Computed values

[r²SCAN] CdGe8S [R3m], temperature: 300: lattice thermal conductivity in its best direction at 300 K by the Boltzmann equation in r2SCAN = 18.33 W/(m K), mean lattice thermal conductivity with one isotope of each element at 300 K by the Boltzmann equation in r2SCAN = 16.15 W/(m K), share of the heat-carrying phonons' scattering that is by four-phonon collisions at 300 K by the Boltzmann equation in r2SCAN = 11.7 %, free path beyond which half of the heat is carried at 300 K by the Boltzmann equation in r2SCAN = 66.8 nm, lattice thermal conductivity along a at 300 K by the Boltzmann equation in r2SCAN = 18.33 W/(m K), lattice thermal conductivity along b at 300 K by the Boltzmann equation in r2SCAN = 18.33 W/(m K)
[r²SCAN+rVV10] Bi4O7 [P-1]: lattice thermal conductivity in its best direction at 300 K by the Boltzmann equation in r2SCAN = 1.66 W/(m K)
[r²SCAN] MgCdSe2 [Pna2_1], temperature: 300: lattice thermal conductivity in its best direction at 300 K by the Boltzmann equation in r2SCAN = 5.23 W/(m K), mean lattice thermal conductivity with one isotope of each element at 300 K by the Boltzmann equation in r2SCAN = 4.91 W/(m K), share of the heat-carrying phonons' scattering that is by four-phonon collisions at 300 K by the Boltzmann equation in r2SCAN = 17.0 %, free path beyond which half of the heat is carried at 300 K by the Boltzmann equation in r2SCAN = 120.7 nm, lattice thermal conductivity along a at 300 K by the Boltzmann equation in r2SCAN = 4.49 W/(m K), lattice thermal conductivity along b at 300 K by the Boltzmann equation in r2SCAN = 4.68 W/(m K)
[r²SCAN] SnGe2O6 [Pbcn]: lattice thermal conductivity in its best direction at 300 K by the Boltzmann equation in r2SCAN = 17.28 W/(m K)